Within PBE, CsW2ReSe3 [P21/m] is found to have a volume of the unit cell (14 atoms) of 378.1 Å³ and a volume per atom of 27.01 Å³.

Within rev-vdW-DF2, intermetallic BaCd2 [Imma] is found to have a volume of the conventional unit cell of 374.8 Å³, a number of formula units Z of 4 and a volume per atom of 31.23 Å³.

Within BLYP, Tl-2212 (Tl2Ba2CaCu2O8) is found to have a conventional cell volume (Z = 2) of 478.2 Å³.

Within PET-OMat-S (machine-learned potential), Pb2Hg6SeSTe6 [R3m] is found to have a conventional cell volume (hexagonal axes) of 1783 Å³ and a number of formula units Z of 3.

Within MACE-MPA-0+D3(BJ) (machine-learned potential), lithium iridium sulfide (LiIrS2) [P-3m1] is found to have a unit-cell volume (4 atoms) of 61.80 Å³ and a volume per atom of 15.45 Å³.

CdMoTeO6 [P-421m] was studied in AM05, where its unit cell volume (Z = 2) equals 257.9 Å³.

Within r2SCAN, Sr2Mg4Ge3Si [P-4m2] is found to have a volume of the unit cell of 232.1 Å³ and a number of formula units Z of 1.

ordered Sn0.125Ge0.125Si0.75 [R3m] was studied in LDA, where its unit cell volume (hexagonal axes, 24 atoms) equals 515.8 Å³ and its volume per atom equals 21.49 Å³.